DFT results

When SnAu₂SrS₄ [No. 23] is calculated with hybrid DFT (HSE06), the cell volume (Z = 2) is 425.4 Å³.
We ran rev-vdW-DF2 on MoNbTa₂As₄ [No. 25] and found that its unit cell volume (Z = 1) is 136.7 Å³ and its volume per atom is 17.09 Å³.
When Sc₃C [No. 166] is calculated with PET-OMat-S (machine-learned potential), the volume of the conventional unit cell (hexagonal axes, 12 atoms) is 237.7 Å³ and the volume per atom is 19.81 Å³.
When WZrCSi [No. 160] is calculated with DFT (r2SCAN), the volume of the conventional unit cell (hexagonal axes) is 174.7 Å³ and the number of atoms in the cell is 12.
When HgCd₄S₄Te [No. 8] is calculated with MACE-MPA-0 (machine-learned potential), the cell volume is 564.9 Å³, the number of formula units Z is 2 and the volume per atom is 28.25 Å³.
When Ti₉N₁₀ [No. 166] is calculated with DFT (r2SCAN), the unit cell volume (hexagonal axes, 57 atoms) is 540.9 Å³ and the volume per atom is 9.490 Å³.
We ran DFT (PBEsol) on GaInPAs [No. 115] and found that its cell volume V is 191.7 Å³, its number of atoms in the cell is 8 and its volume per atom is 23.96 Å³.
When scandium aluminate (ScAlO₃) [No. 161] is calculated with DFT (PBEsol), the cell volume (hexagonal axes, 30 atoms) is 291.1 Å³.
When TaMoCo4 [F-43m] is calculated with PET-OMat-S (machine-learned potential), the unit-cell volume (Z = 4) is 295.0 Å³ and the volume per atom is 12.29 Å³.
We ran DFT (PBEsol) on HfSi₅N₈ [No. 6] and found that its cell volume V (14 atoms) is 159.9 Å³.
When RuY₂Cl₂ [No. 166] is calculated with r²SCAN+rVV10, the unit cell volume (hexagonal axes) is 355.8 Å³ and the number of atoms in the cell is 15.
When indium monotelluride (InTe) [No. 12] is calculated with HSE06+D3(BJ), the volume of the conventional unit cell is 792.8 Å³ and the number of atoms in the cell is 24.
When LiAuTe₄ [No. 13] is calculated with DFT (r2SCAN), the unit cell volume is 358.8 Å³ and the number of formula units Z is 2.
We ran DFT (r2SCAN) on Mg2Ni2Zn [Immm] and found that its unit cell volume is 148.6 Å³ and its number of atoms in the cell is 10.
We ran r²SCAN+rVV10 on Sb2Se2ICl [Pmn21] and found that its volume of the unit cell (12 atoms) is 357.2 Å³.
We ran DFT (r2SCAN) on Fe₃MnN₄ [No. 215] and found that its volume of the conventional unit cell (8 atoms) is 77.15 Å³ and its volume per atom is 9.644 Å³.
We ran DFT (r2SCAN) on Al₅FeY [No. 123] and found that its unit cell volume is 122.5 Å³, its number of atoms in the cell is 7 and its volume per atom is 17.50 Å³.
We ran DFT (r2SCAN) on Au₄Ag₄Ba₃ [No. 71] and found that its unit cell volume is 594.7 Å³, its number of atoms in the cell is 22 and its volume per atom is 27.03 Å³.
When ErPO4 [I41/amd] is calculated with HSE06+D3, the cell volume is 274.3 Å³ and the number of atoms in the cell is 24.
We ran HSE12s on In₂Au₂Sr [No. 129] and found that its cell volume V (10 atoms) is 252.8 Å³.
When CdBi₂O₄ [No. 141] is calculated with DFT (r2SCAN), the unit cell volume (112 atoms) is 1982 Å³.
When CdHgC₄N₄S₄ [No. 82] is calculated with DFT-LDA, the cell volume (28 atoms) is 500.6 Å³.
When Ru₅Ta₂W [No. 42] is calculated with hybrid DFT (HSE06), the unit cell volume is 472.0 Å³, the number of atoms in the cell is 32 and the volume per atom is 14.75 Å³.
We ran r²SCAN+rVV10 on K2CrP2S7 [C2/m] and found that its unit cell volume (48 atoms) is 1161 Å³ and its volume per atom is 24.18 Å³.
We ran PET-MAD-S 1.6 (machine-learned potential) on InGa2As3 [Cm] and found that its unit cell volume is 296.5 Å³ and its number of formula units Z is 2.
We ran r²SCAN+rVV10 on Cs₂HAsO₄·2H₂O [No. 14] and found that its unit cell volume (56 atoms) is 779.5 Å³.
We ran DFT (r2SCAN) on Np2SO [P4/mmm] and found that its cell volume V is 75.65 Å³, its number of atoms in the cell is 4 and its volume per atom is 18.91 Å³.
When osmium tetroxide (OsO₄) [No. 15] is calculated with r²SCANh, the unit cell volume is 323.6 Å³, the number of formula units Z is 4 and the volume per atom is 16.18 Å³.
We ran MACE-MPA-0 (machine-learned potential) on Ta4Cu3AgAl4 [P2/m] and found that its unit cell volume is 178.8 Å³ and its number of formula units Z is 1.
We ran MACE-MPA-0+D3(BJ) (machine-learned potential) on Cd₂SeTe [No. 115] and found that its volume of the conventional unit cell is 127.3 Å³, its number of formula units Z is 1 and its volume per atom is 31.83 Å³.
When Fe₂Ti₄As₃ [No. 38] is calculated with DFT (r2SCAN), the volume of the unit cell is 263.3 Å³ and the number of atoms in the cell is 18.
We ran DFT (r2SCAN) on Zr₃HfSb₂ [No. 115] and found that its unit-cell volume (6 atoms) is 134.9 Å³.